DFT results

DFT (PBEsol) predicts that MgCd4S2Se3 (No. 44) ((001)-plane biaxial strain: +3%) has a V/N of 26.6 Å^3/atom.

r2SCAN+rVV10 gives C12H34Cl2N2O2 (No. 2) an effective hole mass along a direction tilted 12° from the c axis of 9.9 mₑ and a hole effective mass along a direction 16° from [111] of 26 mₑ.